1. UCo4B [P6/mmm]: r²SCAN local magnetic moment on B -0.05 μ_B